Simulation summary

| Crystal | Symmetry | System | Functional | Remark | Result | observed |
|---|---|---|---|---|---|---|
| NiGd2As2 | P6_3/mmc, hexagonal | - | r²SCAN | the magnetic order is undecided | magnetization M 0.00 μ_B/atom | - |
| monoclinic MnSb2S4 | - | - | r²SCAN+rVV10 | - | mean net atomic charge of Mn from Bader analysis 1.28 e; mean net atomic charge of Sb from Bader analysis 1.28 e; mean net atomic charge of S from Bader analysis -0.96 e | - |
| CdZn5S4Te2 | P3m1 | - | r²SCAN | - | length of lattice vector a 4.041 Å; c-axis lattice parameter 19.89 Å | - |
| PaMn2YO8 | C2, monoclinic | - | r²SCAN+U | - | onset of opposite-spin states below the top of the valence band 0.25 eV; conduction band edge splitting ΔE_c between spin channels 1.18 eV | - |
| Ni4LaSr | F-43m, cubic | - | r²SCAN | - | λ_dip (reflectance) 510 nm; dip reflectivity R_dip 48 % | - |
| ScSiTe3 | P-31m, trigonal | at 300 K | r²SCAN+rVV10 | - | lattice component of thermal conductivity (κ_l) 4.8 W/(m K); κ_L (isotopically pure) 4.9 W/(m K); phonon thermal conductivity for a grain size of 100 nm 2.8 W/(m K); phonon thermal diffusivity D_ph 3.8 mm²/s; constant-volume heat capacity 1.26 MJ/(m³ K); heat-capacity-weighted anharmonic phonon linewidth as a percentage of frequency 0.97 | - |
| pyrochlore Sc2Si2O7 | Fd-3m | - | r²SCAN | - | Si–O nearest-neighbor distance 1.78 Å; Sc–O nearest-neighbor distance 2.01 Å | - |
| IrIn2BiO8 | Cmmm, orthorhombic | - | r²SCAN | - | √⟨u²⟩ per Cartesian component for Bi at 0 K 0.027 Å; √⟨u²⟩ per Cartesian component for In at 0 K 0.033 Å; √⟨u²⟩ per Cartesian component for Ir at 0 K 0.025 Å; √⟨u²⟩ per Cartesian component for O at 0 K 0.057 Å | - |
| SnThS | P4/nmm, tetragonal | - | r²SCAN | - | mean atomic volume 24.9 A^3/atom | - |
| SnMg2GeP4 | I-4, tetragonal | - | DFT-LDA | - | m_e* 0.15 mₑ | - |
| HfY2O5 | Pnma, orthorhombic | - | r²SCAN | - | elastic tensor component C11 246 GPa; elastic tensor component C12 119 GPa; elastic tensor component C13 94.9 GPa; elastic tensor component C22 253 GPa; elastic tensor component C23 130 GPa; elastic tensor component C33 258 GPa | - |
| ZnPdIr2Mg2Y3 | Amm2, orthorhombic | (001) slab, terminated by a half layer of Zn, with 2 Mg beneath and, on the other side, terminated by a half layer of Zn, with 2 Y beneath | r²SCAN | - | avg. surface energy γ_s 1.24 J m⁻²; average of the principal surface stresses (mean of both faces, tension positive) 1.5 N/m | - |
| Ta2FeS6 | Cm, monoclinic | - | r²SCAN and r²SCAN+rVV10 | signs depend on the cell's orientation | electro-optical coefficient r42 -0.15 pm/V; electro-optical coefficient r51 0.10 pm/V; electro-optical coefficient r23 -0.08 pm/V; electro-optical coefficient r13 0.02 pm/V | - |
| GaY3Si | Cmmm, orthorhombic | - | r²SCAN | - | main component V_zz of the EFG tensor at Ga -3.99 ×10²¹ V/m²; gallium electric field gradient (EFG) asymmetry parameter 0.43; absolute value of the nuclear quadrupole coupling constant of gallium 16.5 MHz; frequency of the uppermost Ga NQR line 8.49 MHz; main component V_zz of the EFG tensor at Si 2.88 ×10²¹ V/m²; silicon electric field gradient (EFG) asymmetry parameter 0.43 | - |
| PtCo6Ge4 | P3m1, trigonal | - | PET-OMat-S (machine-learned potential) | - | lowest zone-center optical phonon frequency (negative if imaginary) 54.25 cm-1 | - |
| SrCaCuP2O8 | P-1, triclinic | - | r²SCAN+U | - | E_form -2.75 eV per atom | - |
| SrVO3 | I4/mcm | - | r²SCAN+U | - | absolute value of the nuclear quadrupole coupling constant of vanadium 3.84 MHz; frequency of the uppermost V NQR line 0.770 MHz | - |
| InBi3O | Pm-3m, cubic | - | HSE | - | mean atomic volume 24.8 A^3/atom | - |
| In6Ca2BaO12 | P-6, hexagonal | n-type carriers | r²SCAN + SOC | - | Seebeck coefficient at 300 K and a carrier concentration of 1e+18 cm⁻³ -329 μV/K; Seebeck coefficient at 300 K and a carrier concentration of 1e+19 cm⁻³ -148 μV/K; Seebeck coefficient at 300 K and a carrier concentration of 1e+20 cm⁻³ -40 μV/K | - |
| rhombohedral Sb(0001)/cubic PbF2(111) stack, fit 2 | - | - | r²SCAN+rVV10 with HSE06 band edges | this method failed a lab check: a barrier's change between two metals on one substrate | n-type barrier height 2.02 eV; p-type barrier height 3.41 eV | - |
| Ga2ZnTe2Se2 | P1, triclinic | - | r²SCAN+rVV10 and r²SCAN | signs depend on the cell's orientation | e11 coefficient 0.06 C/m²; e12 coefficient 0.01 C/m²; e13 coefficient 0.01 C/m²; e14 coefficient -0.04 C/m²; e15 coefficient 0.04 C/m²; e16 coefficient -0.01 C/m² | - |
| Cu2Ni5SiB2 | P4/mbm, tetragonal | - | r²SCAN | - | mean Ni Bader volume 10.4 Å^3; mean Cu Bader volume 10.6 Å^3; mean Si Bader volume 11.1 Å^3; mean B Bader volume 7.2 Å^3 | - |
| chalcopyrite cadmium silicon arsenide | - | - | DFT-LDA | - | calculated E_g 0.58 eV | band gap 1.6 eV (chalcopyrite, 298 K) |
| GaAlZn2Ag2Se6 | P1, triclinic | - | r²SCAN+SOC | doubtful | directionally averaged hole effective mass (harmonic mean) 0.914 mₑ | - |